Crystal & Symmetry & System & Functional & Result \\
\hline
SnTi₂La & Cmcm & - & r²SCAN & mean atomic volume 25 Å3/atom \\
HfCo4B4 & P42/n & - & r²SCAN & mean atoms-in-molecules (AIM) basin volume for Hf 11.7 Å3; mean atoms-in-molecules (AIM) basin volume for Co 9.9 Å3; mean atoms-in-molecules (AIM) basin volume for B 7.7 Å3 \\
Nb₂Y₅O₁₂ & C2/m & - & GGA-PBEsol & heat of formation -3.4 eV atom⁻¹ \\
SbInO₃ & Pnma & [010]–[001] shear strain: +3.6% & evGW0@r²SCAN & calculated smallest valence-to-conduction band gap at the same k-point 3.214 eV \\
In₂MgF₄ & C2/c & - & r²SCAN & hole effective mass along a direction 30° from [10−1] 0.29 m₀; b-axis hole mass mh,b 1.7 m₀; hole effective mass along a direction 6° from [101] 2.4 m₀ \\
Mn₃Ba₂Sb₂O₂ & I4/mmm & - & PBEsol+SOC & calculated Eg 0.0 eV \\
AgCuCr2O4 & P-6m2 & - & r²SCAN+U & elastic constant C11 243 GPa; elastic constant C12 81.2 GPa; elastic constant C13 118 GPa; elastic constant C33 452 GPa; elastic constant C44 20.2 GPa \\
VTi₃GaSe₈ & R3m & - & r²SCAN & gallium electric field gradient (Vzz) 1.95 ×10²¹ V/m²; EFG asymmetry parameter η at the Ga site 0.00; Ga quadrupolar coupling constant CQ (absolute value) 8.08 MHz; highest pure quadrupole resonance frequency of gallium 4.04 MHz; titanium electric field gradient (Vzz) 0.79 ×10²¹ V/m²; EFG asymmetry parameter η at the Ti site 0.44 \\
InₓGa₁₋ₓAs (x = 0.5625)–In₀.₁₈₇₅Al₀.₅Ga₀.₃₁₂₅P₀.₁₈₇₅Sb₀.₈₁₂₅ heterointerface, pseudomorphic on InP(001) & - & - & HSE06 + spin-orbit coupling & conduction band step from In₀.₅₆₂₅Ga₀.₄₃₇₅As to In₀.₁₈₇₅Al₀.₅Ga₀.₃₁₂₅P₀.₁₈₇₅Sb₀.₈₁₂₅ 0.943 eV; valence band step from In₀.₁₈₇₅Al₀.₅Ga₀.₃₁₂₅P₀.₁₈₇₅Sb₀.₈₁₂₅ to In₀.₅₆₂₅Ga₀.₄₃₇₅As -0.520 eV; calculated Eg(In₀.₅₆₂₅Ga₀.₄₃₇₅As) 0.601 eV; calculated Eg(In₀.₁₈₇₅Al₀.₅Ga₀.₃₁₂₅P₀.₁₈₇₅Sb₀.₈₁₂₅) 1.02 eV \\
Nb₄Ta₂C₃S₃ & C2/c & - & r²SCAN & heat of formation -0.9 eV atom⁻¹ \\
InPd₆Sb & P4/mmm & - & r²SCAN & number of electrons in occupied 4d states per Pd atom 9.4; Pd 4d-band center vs. EF (occupied states) -2.68 eV; number of electrons in occupied 5s states per In atom 1.2; In 5s-band center vs. EF (occupied states) -5.80 eV; number of electrons in occupied 5p states per In atom 1.9; In 5p-band center vs. EF (occupied states) -3.68 eV \\
TiAlO₃ & P1 & - & r²SCAN+U & elastic constant C24 7.3 GPa; elastic constant C25 -34.6 GPa; elastic constant C26 -11.0 GPa; elastic constant C34 0.6 GPa; elastic constant C35 1.0 GPa; elastic constant C36 -5.1 GPa \\